Formula  Symmetry  Case  Theory  Remark  Result
Co2SrCl6  C2/c  -  r2SCAN+U+rVV10  -  mean field temperature 34 K; Curie Weiss temperature -34 K; magnon bandwidth 5.8 meV; fastest magnon speed 2.9 km/s
R-Nb2O5  -  substitutional tungsten impurity at the niobium site  r2SCAN with HSE06 band edges  further charges may be stable  unpaired electrons (charge +1) 0.00; unpaired electrons (charge 0) 1